First-principles data

PaNa3Ge2Se6 (#12) by r²SCAN+rVV10 → VB1–VB2 splitting 0.38 eV
C4H6AgN3 (I-42d) by r²SCAN+rVV10 → VB1–VB2 splitting 0.00 eV
MgBaB2O5 (#5) by r2SCAN meta-GGA → VB1–VB2 splitting 0.42 eV
Rb2Na2GeS4 (C2/c) by r²SCAN+rVV10 → VB1–VB2 splitting 0.07 eV
Li2KAsS4 (#121) by r2SCAN meta-GGA → VB1–VB2 splitting 0.02 eV
RhN3H9Cl3 (#11) by r²SCAN+rVV10 → VB1–VB2 splitting 0.00 eV
PaCsBr6 (#166) by r²SCAN+rVV10 → VB1–VB2 splitting 0.00 eV
C16H12O5 (#2) by r²SCAN+rVV10 → VB1–VB2 splitting 0.20 eV
CeOSe (#129) by r2SCAN meta-GGA → VB1–VB2 splitting 0.00 eV
C15H8ClFO2 (#2) by r²SCAN+rVV10 → VB1–VB2 splitting 0.13 eV
AuRbBr2Cl (#139) by r²SCAN+rVV10 → VB1–VB2 splitting 0.94 eV
SrGe2Br6 (#14) by r²SCAN+rVV10 → VB1–VB2 splitting 0.16 eV
Ti2BaO5 (#5) by r2SCAN meta-GGA → VB1–VB2 splitting 0.24 eV
CaAsO3 (#2) by r2SCAN meta-GGA → VB1–VB2 splitting 0.12 eV
Rb4I2BrCl (P2/m) by r²SCAN+rVV10 → VB1–VB2 splitting 0.00 eV
Zn3Cu6As4S12 (#146) by r2SCAN meta-GGA → VB1–VB2 splitting 0.00 eV
Cs4HI2Br (#10) by r²SCAN+rVV10 → VB1–VB2 splitting 1.09 eV
TiFr4Se4 (#121) by r²SCAN+rVV10 → VB1–VB2 splitting 0.00 eV
BaSbTe2F (#129) by r²SCAN+rVV10 → VB1–VB2 splitting 0.00 eV
WTh3N6 (#36) by r2SCAN meta-GGA → VB1–VB2 splitting 0.11 eV
BaAg4Se3 (Cmcm) by r2SCAN meta-GGA → VB1–VB2 splitting 0.18 eV
Pb2Nb2O15Se4 (#15) by r2SCAN meta-GGA → VB1–VB2 splitting 0.00 eV
NaBa2AgH6 (Fm-3m) by r2SCAN meta-GGA → VB1–VB2 splitting 1.91 eV
Zn2NCl (#33) by r2SCAN meta-GGA → VB1–VB2 splitting 0.03 eV
BiCa2TlCl8 (#10) by r²SCAN+rVV10 → VB1–VB2 splitting 0.95 eV
Mo2GaCsO8 (#164) by r2SCAN meta-GGA → VB1–VB2 splitting 0.03 eV
tetragonal TiZn2O4 by r2SCAN meta-GGA → VB1–VB2 splitting 0.00 eV
La2O3 (#148) by r2SCAN meta-GGA → VB1–VB2 splitting 0.03 eV
Pm2BaF8 (#12) by r2SCAN meta-GGA → VB1–VB2 splitting 0.08 eV
La2O4 (#12) by r2SCAN meta-GGA → VB1–VB2 splitting 0.29 eV
Bi2HfCs2 (#72) by r²SCAN+rVV10 → VB1–VB2 splitting 0.83 eV
PaHoN2Se (#107) by r2SCAN meta-GGA → VB1–VB2 splitting 0.00 eV